Computed values

FePSe (P21/c); DFT (r2SCAN); cell volume V (Z = 4): 173.3 Å³; volume per atom: 14.44 Å³
HfCr2N3 (I4/mmm); MACE-MPA-0 (machine-learned potential); cell volume (Z = 2): 121.8 Å³
HBrO (Pnma); optB86b-vdW; conventional cell volume (12 atoms): 223.2 Å³
FePt3B4 (Pm); PET-OMat-S (machine-learned potential); conventional cell volume: 81.99 Å³; number of atoms in the cell: 8
Pd4Pt4Sn (I4/mmm); DFT (r2SCAN); unit cell volume (Z = 2): 278.5 Å³
Zr3NbTi2Ge4 (Amm2); DFT (PBEsol); unit cell volume: 348.8 Å³; number of atoms in the cell: 20
MgCu2GeTe4 (I-42m); vdW-DF-cx; cell volume: 467.0 Å³; number of atoms in the cell: 16
InGa3Se4 (P3m1); PBE+D3(BJ); unit-cell volume: 205.9 Å³; number of atoms in the cell: 8; volume per atom: 25.74 Å³
Li2CaGe2 (R-3m); r²SCAN+rVV10; volume of the unit cell (hexagonal axes): 298.8 Å³; number of formula units Z: 3
InGaAs2 (P3m1); DFT (PBEsol); conventional cell volume: 304.8 Å³; number of atoms in the cell: 12
CrWCl6 (R3); r²SCAN+U; volume of the unit cell (hexagonal axes): 599.0 Å³; number of formula units Z: 3
SnS2 (Fd-3m); DFT (PBEsol); unit cell volume (48 atoms): 1115 Å³